Simulation summary

AgCu2MnSe4 in I-42m; r2SCAN (remark: without LO-TO splitting); highest zone-center phonon: 264 cm⁻¹
Ti6MoFe5 in Cmmm; r2SCAN; plasma frequency: 4.15 eV; rms Fermi velocity: 3.77 ×10⁵ m/s; resistivity times mean free path: 12.2 ×10⁻¹⁶ Ω m²; lowest plasma frequency: 3.69 eV; highest plasma frequency: 4.49 eV; resistivity times mean free path along best axis: 10.3 ×10⁻¹⁶ Ω m²
Sr3WN4 in Pmn21, electron trapped by its own lattice distortion; r2SCAN (remark: no self-trapped carrier was found); trapping energy: 0.00 eV
Ra2Cu(PO4)2 in C2/m; r2SCAN+U; mean spins with what they induce (Cu): 1 μB
melilite-type Sm2Be2GeO7, at a temperature of 600 K; r2SCAN; frequency below which heat is carried (50%): 53 cm-1; frequency below which heat is carried (90%): 178 cm-1
potassium yttrium pyrophosphate in Cmcm, electrons in the conduction band; HSE06+SOC; Seebeck coefficient at 600 K (doping 1e+18 per cm³): -499 μV/K; Seebeck coefficient at 600 K (doping 1e+19 per cm³): -303 μV/K; Seebeck coefficient at 600 K (doping 1e+20 per cm³): -129 μV/K
TiW2AlC2 in P63/mmc; r2SCAN; electrons per atom (filled shells, Ti 3d): 2.8; band centre from the Fermi level (filled shells, Ti 3d): -4.18 eV; electrons per atom (filled shells, W 5d): 4.9; band centre from the Fermi level (filled shells, W 5d): -3.89 eV; electrons per atom (filled shells, Al 3p): 2.2; band centre from the Fermi level (filled shells, Al 3p): -4.39 eV
ErCo3B2 in P6/mmm; r2SCAN; mean spins with what they induce (Co): 0.37 μB
KGdGeS4 in P21; r2SCAN+rVV10; largest spin moment within a sphere: 6.98 μB; mean spin splitting in the top 1 eV of filled states: 0.009 eV; mean spin splitting in the bottom 1 eV of empty states: 0.006 eV; best other order less best altermagnet: 0.0 meV per magnetic atom
Rb2Zn3(SeO3)4 in P21/c; MS2; formation energy: -1.24 eV per atom
A-site-ordered perovskite CeCu3Fe4O12; r2SCAN+U; field gradient Vzz (Ce): 0.00 ×10²¹ V/m²; field gradient Vzz (Cu): -11.2 ×10²¹ V/m²; field gradient's asymmetry (Cu): 0.32; quadrupole coupling size (Cu): 59.4 MHz; highest NQR line (Cu): 30.2 MHz; field gradient Vzz (Fe): -1.19 ×10²¹ V/m²
rhombohedral PdCoO2 (01-12) on top of hexagonal AlN (0001)A, fit 2; r2SCAN+rVV10 (remark: this method failed a lab check: work of separation); work of separation: 2.59 J/m²
SrLa2HfO6 in R3, electrons in the conduction band; HSE06+SOC; highest power factor over relaxation time (300 K): 3.6 ×10¹⁰ W/(m K² s); highest power factor over relaxation time (600 K): 11 ×10¹⁰ W/(m K² s); highest power factor over relaxation time (900 K): 20 ×10¹⁰ W/(m K² s)
Ba4Zn4Ge19 in R3, P incorporated on the Ge sublattice; a hydrogen-like model (on r2SCAN's band mass) (remark: a hydrogen-like estimate); P's donor level below the conduction-band bottom: 0.01 eV; defect's deepest level, from the nearer band edge: 0.01 eV
lithium orthothioborate in Pnma, Si incorporated on the B sublattice, at the chemical potential limit most favorable to the defect; r2SCAN with HSE06 band edges; formation energy with Fermi level at valence band top (charge +1): -0.12 eV; formation energy with Fermi level at valence band top (charge 0): 1.85 eV; formation energy with Fermi level at valence band top (charge -1): 4.69 eV
ZrTiMoO6 in Pc; r2SCAN+U; field gradient Vzz (Zr): 6.93 ×10²¹ V/m²; field gradient's asymmetry (Zr): 0.28; quadrupole coupling size (Zr): 29.5 MHz; highest NQR line (Zr): 8.71 MHz; field gradient Vzz (Ti): 2.33 ×10²¹ V/m²; field gradient's asymmetry (Ti): 0.46
BaSr2O3 in Immm, Ba vacancy; r2SCAN with HSE06 band edges; emission width at 300 K (electron capture at charge -1): 0.50 eV
Ta3Al2C in P4132, Bi at infinite dilution; r2SCAN (remark: it replaces Al); heat of solution at saturation: 2.87 eV; change of volume: 7.2 Å³ per solute atom
BaNb2Co2As4 in Amm2; r2SCAN; formation energy: -0.59 eV per atom
Cu3In2 in P-3m1; PBEsol; calculated band gap: 0.00 eV
yttrium scandate in Ibca, interstitial Sc; r2SCAN with HSE06 band edges; transition level above valence band (0/-1): 4.88 eV; transition level below conduction band (0/-1): 0.74 eV; transition level above valence band (-1/-2): 5.07 eV; transition level below conduction band (-1/-2): 0.55 eV; transition level above valence band (-2/-3): 5.33 eV; transition level below conduction band (-2/-3): 0.29 eV
ordered GaP0.6As0.4 in C2; HSE06; shortest distance from As to its first shell of neighbours: 2.445 Å; longest distance from As to its first shell of neighbours: 2.452 Å
Sr2Ni5B4 in C2/m; r2SCAN; bulk modulus: 126 GPa
W3Mo in Cm; r2SCAN; states at the Fermi level per eV per atom of its element (W 5d): 0.31; states at the Fermi level per eV per atom of its element (Mo 4d): 0.41
RbZnSb in P63/mmc, fixed KZnSb cell; M06-SX; calculated band gap: 1.36 eV
CaHfAsP in R3m; r2SCAN; field gradient Vzz (P): -0.63 ×10²¹ V/m²; field gradient's asymmetry (P): 0.00
Co3Ni13 in Amm2; r2SCAN; nearest neighbours (Co–Co): 2.44 Å; nearest neighbours (Ni–Ni): 2.44 Å; nearest neighbours (Co–Ni): 2.45 Å
ScGaS3 in Pnma, at a temperature of 300 K; r2SCAN; cubic forces at classical thermal displacements percent of harmonic: 18; four phonon percent of heat carrying phonons scattering: 6; tunnelling percent of conductivity: 2
MgV4O10 in P-1; r2SCAN+U (remark: the magnetic order is undecided); largest atomic moment: 0.74 μB; magnetisation: 0.13 T; lead of parallel spins over the best other order: 0.0 meV per magnetic atom
L12 trititanium aluminide in Pm-3m; r2SCAN; states at the Fermi level per eV per atom of its element (Ti 3d): 1.08; states at the Fermi level per eV per atom of its element (Al 3p): 0.17
Tl2InGaCl6 in R-3; r2SCAN+rVV10 shifted to the HSE06 gap; refractive index at long wavelengths: 2.03; electronic permittivity: 4.14; refractive index at 589 nm: 2.13; birefringence at long wavelengths: 0.058; birefringence at 589 nm: 0.078; Abbe number: 14
Rb2Tl2Cl5 in Ima2; r2SCAN+rVV10; field gradient Vzz (Rb): -0.99 ×10²¹ V/m²; field gradient's asymmetry (Rb): 0.75; quadrupole coupling size (Rb): 3.20 MHz; highest NQR line (Rb): 1.74 MHz